First-principles data

crystal	space group	functional	result
InGa3P3As	R3m	hybrid DFT (HSE06)	unit cell volume (hexagonal axes, 24 atoms) 535.0 Å³; volume per atom 22.29 Å³
Ti3Pt3GeSi2	P-62m	r²SCAN+rVV10	unit cell volume 135.8 Å³; number of formula units Z 1; volume per atom 15.09 Å³
Hf2ScN	R3m	vdW-DF2	volume of the unit cell (hexagonal axes) 221.6 Å³; number of formula units Z 3; volume per atom 18.47 Å³
LiBSiSe4	I-4	DFT-PBEsol	conventional cell volume (Z = 2) 299.2 Å³